{"formula": "S2 Se1 Zn3", "sg": "Cc, No. 9", "case": "nitrogen on the sulfur site (N_S), Wyckoff position 4a (0.39, 0.25, 0.63)", "xc": "r2SCAN with HSE06 band edges", "transition level above valence band (0/-1) [eV]": 0.10, "transition level below conduction band (0/-1) [eV]": 2.89}
{"formula": "Fe1 Zn7", "sg": "Fm3̄m, No. 225", "case": "(331) slab", "xc": "DFT (r2SCAN)", "surface energy [J/m²]": 1.06}
{"formula": "Cd1 Se2 Zn1", "sg": "Pmn2₁, No. 31", "case": "selenium self-interstitial (Seᵢ)", "xc": "r2SCAN+rVV10 with HSE06 band edges", "zero phonon line (electron capture at charge +1) [eV]": 1.60, "relaxation energy (electron capture at charge +1) [eV]": 0.23, "mean phonon energy (electron capture at charge +1) [meV]": 22, "lower bound on the Huang Rhys factor (electron capture at charge +1)": 10.4, "classical barrier to nonradiative capture (electron capture at charge +1) [eV]": 2.03, "emission peak if radiative (electron capture at charge +1) [eV]": 1.37}
{"formula": "HfO₂ (hafnium(IV) oxide)", "case": "hafnium vacancy (V_Hf) diffusion, monoclinic, 4- charge state", "xc": "DFT (r2SCAN)", "remark": "not checked against measurements", "migration barrier (one hop, over the shortest distance, 3.31 Å) [eV]": 2.22}